First-principles data

Calculations on TiTaFeCo (space group #216) with MACE-MPA-0 (machine-learned potential) yield a unit cell volume of 221.2 Å³ and a number of formula units Z of 4.

With r2SCAN+rVV10, we obtain for Cs₂AgCl₃ (space group #194) a unit cell volume of 433.1 Å³ and a number of formula units Z of 2.

With PBEsol, we obtain for Pb4SnSe5 (space group Immm) a unit cell volume of 559.7 Å³ and a number of formula units Z of 2.

Calculations on FeAsSiO (space group P4mm) with r2SCAN (remark: not the ground state) yield a unit cell volume (Z = 2) of 138.1 Å³ and a volume per atom of 17.26 Å³.

Calculations on Ba₂ZrTe₄ (space group #139) with PBE yield a unit cell volume of 549.4 Å³ and a number of atoms in the cell of 14.

Calculations on Pd5Ni (space group P4/mmm) with MACE-MPA-0 (machine-learned potential) yield a unit cell volume of 88.52 Å³ and a number of atoms in the cell of 6.

With r2SCAN, we obtain for SrCaSe₄ (space group #125) a unit cell volume of 314.7 Å³ and a number of formula units Z of 2.

Calculations on MgGe₂TiTe₅ (space group #156) with LDA yield a unit cell volume (Z = 1) of 236.9 Å³.

Calculations on Cs2Ag2ZrS3Se (space group P1) with MACE-MPA-0 (machine-learned potential) yield a unit cell volume of 283.8 Å³, a number of atoms in the cell of 9 and a volume per atom of 31.53 Å³.

Calculations on CaRh₂ (space group #227) with LDA yield a unit cell volume of 401.9 Å³, a number of formula units Z of 8 and a volume per atom of 16.75 Å³.

With r2SCAN, we obtain for Nd₃Co₃Ga (space group #63) a unit cell volume of 584.6 Å³, a number of formula units Z of 4 and a volume per atom of 20.88 Å³.

With PBE, we obtain for K₇AsTe₂ (space group #194) a unit cell volume of 870.6 Å³ and a number of formula units Z of 2.